Computed values

AsSe2 [C2/m] was studied in r2SCAN with spin–orbit coupling, where its spin splitting of the valence band equals 0.00 meV, its valence-band linear Rashba/Dresselhaus spin-splitting coefficient equals 0.00 eV Å, its energy separation of the spin-split conduction bands equals 0.00 meV and its CB spin-splitting coefficient α equals 0.00 eV Å.

Within r2SCAN with spin–orbit coupling, KPbRhO4 [Imma, no. 74] is found to have a spin splitting of the valence band of 0.00 meV, a valence-band linear Rashba/Dresselhaus spin-splitting coefficient of 0.00 eV Å, an energy separation of the spin-split conduction bands of 0.00 meV and a CB spin-splitting coefficient α of 0.00 eV Å.

Ag2VO3F [P21/c] was studied in r2SCAN with spin–orbit coupling, where its spin splitting of the valence band equals 0.00 meV, its valence-band linear Rashba/Dresselhaus spin-splitting coefficient equals 0.00 eV Å, its energy separation of the spin-split conduction bands equals 0.00 meV and its CB spin-splitting coefficient α equals 0.00 eV Å.

Within r2SCAN with spin–orbit coupling, TlPSeS2 [Immm, no. 71] is found to have a spin splitting of the valence band of 0.00 meV, a valence-band linear Rashba/Dresselhaus spin-splitting coefficient of 0.00 eV Å, an energy separation of the spin-split conduction bands of 0.00 meV and a CB spin-splitting coefficient α of 0.00 eV Å.

K2NaGa3F12 [R-3m, no. 166] was studied in r2SCAN with spin–orbit coupling, where its spin splitting of the valence band equals 0.00 meV, its valence-band linear Rashba/Dresselhaus spin-splitting coefficient equals 0.00 eV Å, its energy separation of the spin-split conduction bands equals 0.00 meV and its CB spin-splitting coefficient α equals 0.00 eV Å.

SrAg2TeSe [P3m1] was studied in r2SCAN with spin–orbit coupling, where its spin splitting of the valence band equals 0.00 meV and its energy separation of the spin-split conduction bands equals 0.00 meV.

Fr2K3H5 [C2/m, no. 12] was studied in r2SCAN with spin–orbit coupling, where its spin splitting of the valence band equals 0.00 meV, its valence-band linear Rashba/Dresselhaus spin-splitting coefficient equals 0.00 eV Å, its energy separation of the spin-split conduction bands equals 0.00 meV and its CB spin-splitting coefficient α equals 0.00 eV Å.

FrK4Br5 [Immm, no. 71] was studied in r2SCAN with spin–orbit coupling, where its spin splitting of the valence band equals 0.00 meV, its valence-band linear Rashba/Dresselhaus spin-splitting coefficient equals 0.00 eV Å, its energy separation of the spin-split conduction bands equals 0.00 meV and its CB spin-splitting coefficient α equals 0.00 eV Å.

Within r2SCAN with spin–orbit coupling, CoSbSe [P213, no. 198] is found to have a spin splitting of the valence band of 64 meV and an energy separation of the spin-split conduction bands of 5 meV.

Zn3In2O6 [P21/m, no. 11] was studied in r2SCAN with spin–orbit coupling, where its spin splitting of the valence band equals 0.00 meV, its valence-band linear Rashba/Dresselhaus spin-splitting coefficient equals 0.00 eV Å, its energy separation of the spin-split conduction bands equals 0.00 meV and its CB spin-splitting coefficient α equals 0.00 eV Å.

Na3TiF7 [Cm, no. 8] was studied in r2SCAN with spin–orbit coupling, where its spin splitting of the valence band equals 0.00 meV and its energy separation of the spin-split conduction bands equals 3 meV.

Within r2SCAN with spin–orbit coupling, KSb3O5 [P21/c, no. 14] is found to have a spin splitting of the valence band of 0.00 meV, a valence-band linear Rashba/Dresselhaus spin-splitting coefficient of 0.00 eV Å, an energy separation of the spin-split conduction bands of 0.00 meV and a CB spin-splitting coefficient α of 0.00 eV Å.

Li2BaSe2 [I4/mmm, no. 139] was studied in r2SCAN with spin–orbit coupling, where its spin splitting of the valence band equals 0.00 meV, its valence-band linear Rashba/Dresselhaus spin-splitting coefficient equals 0.00 eV Å, its energy separation of the spin-split conduction bands equals 0.00 meV and its CB spin-splitting coefficient α equals 0.00 eV Å.

Within r2SCAN with spin–orbit coupling, Ag2CdGeTeSe3 [Cm, no. 8] is found to have a spin splitting of the valence band of 21 meV, a valence-band linear Rashba/Dresselhaus spin-splitting coefficient of 1.5 eV Å, an energy separation of the spin-split conduction bands of 20 meV and a CB spin-splitting coefficient α of 1.5 eV Å.

Within r2SCAN with spin–orbit coupling, Rb3Al2(PO4)3 [Cmc21, no. 36] is found to have a spin splitting of the valence band of 2 meV and an energy separation of the spin-split conduction bands of 0.00 meV.

Within r2SCAN with spin–orbit coupling, RbBrO4 [Pnma, no. 62] is found to have a spin splitting of the valence band of 0.00 meV, a valence-band linear Rashba/Dresselhaus spin-splitting coefficient of 0.00 eV Å, an energy separation of the spin-split conduction bands of 0.00 meV and a CB spin-splitting coefficient α of 0.00 eV Å.

PdO2 [Pnnm, no. 58] was studied in r2SCAN with spin–orbit coupling, where its spin splitting of the valence band equals 0.00 meV, its valence-band linear Rashba/Dresselhaus spin-splitting coefficient equals 0.00 eV Å, its energy separation of the spin-split conduction bands equals 0.00 meV and its CB spin-splitting coefficient α equals 0.00 eV Å.

Within r2SCAN with spin–orbit coupling, RbLiTiCl6 [P312, no. 149] is found to have a spin splitting of the valence band of 5 meV and an energy separation of the spin-split conduction bands of 0.00 meV.

ZnPbP14 [Pnma, no. 62] was studied in r2SCAN with spin–orbit coupling, where its spin splitting of the valence band equals 0.00 meV, its valence-band linear Rashba/Dresselhaus spin-splitting coefficient equals 0.00 eV Å, its energy separation of the spin-split conduction bands equals 0.00 meV and its CB spin-splitting coefficient α equals 0.00 eV Å.

K2TlRh3F12 [R-3m, no. 166] was studied in r2SCAN with spin–orbit coupling, where its spin splitting of the valence band equals 0.00 meV, its valence-band linear Rashba/Dresselhaus spin-splitting coefficient equals 0.00 eV Å, its energy separation of the spin-split conduction bands equals 0.00 meV and its CB spin-splitting coefficient α equals 0.00 eV Å.

AlSiO3 [P-31m, no. 162] was studied in r2SCAN with spin–orbit coupling, where its spin splitting of the valence band equals 0.00 meV, its valence-band linear Rashba/Dresselhaus spin-splitting coefficient equals 0.00 eV Å, its energy separation of the spin-split conduction bands equals 0.00 meV and its CB spin-splitting coefficient α equals 0.00 eV Å.

NaMgIrH6 [P-43m, no. 215] was studied in r2SCAN with spin–orbit coupling, where its spin splitting of the valence band equals 18 meV, its conduction-band split-off energy equals 0.002 eV and its energy separation of the spin-split conduction bands equals 0.00 meV.

Within r2SCAN with spin–orbit coupling, stannite Ag2CdSnS4 is found to have a spin splitting of the valence band of 1 meV, a valence-band linear Rashba/Dresselhaus spin-splitting coefficient of 0.11 eV Å, an energy separation of the spin-split conduction bands of 1 meV and a CB spin-splitting coefficient α of 0.15 eV Å.

Within r2SCAN with spin–orbit coupling, C2H6Br2SSe [P21/c, no. 14] is found to have a spin splitting of the valence band of 0.00 meV, a valence-band linear Rashba/Dresselhaus spin-splitting coefficient of 0.00 eV Å, an energy separation of the spin-split conduction bands of 0.00 meV and a CB spin-splitting coefficient α of 0.00 eV Å.

C8H20Cl2N2O3Pt [P-1, no. 2] was studied in r2SCAN with spin–orbit coupling, where its spin splitting of the valence band equals 0.00 meV, its valence-band linear Rashba/Dresselhaus spin-splitting coefficient equals 0.00 eV Å, its energy separation of the spin-split conduction bands equals 0.00 meV and its CB spin-splitting coefficient α equals 0.00 eV Å.

AsSO5 [P-1, no. 2] was studied in r2SCAN with spin–orbit coupling, where its spin splitting of the valence band equals 0.00 meV, its valence-band linear Rashba/Dresselhaus spin-splitting coefficient equals 0.00 eV Å, its energy separation of the spin-split conduction bands equals 0.00 meV and its CB spin-splitting coefficient α equals 0.00 eV Å.

CuAuS4 [P21/m, no. 11] was studied in r2SCAN with spin–orbit coupling, where its spin splitting of the valence band equals 0.00 meV, its valence-band linear Rashba/Dresselhaus spin-splitting coefficient equals 0.00 eV Å, its energy separation of the spin-split conduction bands equals 0.00 meV and its CB spin-splitting coefficient α equals 0.00 eV Å.

anatase-type ZrO2 [I41/amd, no. 141] was studied in r2SCAN with spin–orbit coupling, where its spin splitting of the valence band equals 0.00 meV, its valence-band linear Rashba/Dresselhaus spin-splitting coefficient equals 0.00 eV Å, its energy separation of the spin-split conduction bands equals 0.00 meV and its CB spin-splitting coefficient α equals 0.00 eV Å.

Li4ZnTeO6 [C2, no. 5] was studied in r2SCAN with spin–orbit coupling, where its spin splitting of the valence band equals 5 meV and its energy separation of the spin-split conduction bands equals 0.00 meV.

Within r2SCAN with spin–orbit coupling, Ba2Sr2BiSbO [I4mm] is found to have a spin splitting of the valence band of 0.00 meV and an energy separation of the spin-split conduction bands of 0.00 meV.

Within r2SCAN with spin–orbit coupling, Cs2Rb3KBr6 [C2/m, no. 12] is found to have a spin splitting of the valence band of 0.00 meV, a valence-band linear Rashba/Dresselhaus spin-splitting coefficient of 0.00 eV Å, an energy separation of the spin-split conduction bands of 0.00 meV and a CB spin-splitting coefficient α of 0.00 eV Å.

TlMgF5 [C2/c, no. 15] was studied in r2SCAN with spin–orbit coupling, where its spin splitting of the valence band equals 0.00 meV, its valence-band linear Rashba/Dresselhaus spin-splitting coefficient equals 0.00 eV Å, its energy separation of the spin-split conduction bands equals 0.00 meV and its CB spin-splitting coefficient α equals 0.00 eV Å.